r²SCAN with HSE06 band edges gives S incorporated on the N sublattice in Hf2ON2 (space group #139) a Franck-Condon shift d_FC for capture of a hole by a center of charge 0 of 1.13 eV and a photoluminescence linewidth at room temperature for recombination of a valence-band hole with the defect in charge state 0 of 0.61 eV. r²SCAN with HSE06 band edges gives interstitial F in RhF3 (space group R-3c) a Franck-Condon shift d_FC for capture of a hole by a center of charge -1 of 0.50 eV and a photoluminescence linewidth at room temperature for recombination of a valence-band hole with the defect in charge state -1 of 0.39 eV.